{"formula": "CeZr₆Sn₁₆TcO₄₈ (11-20) surface", "sg": "P-31m", "xc": "DFT (r2SCAN)", "E_surf [J m⁻²]": 1.35}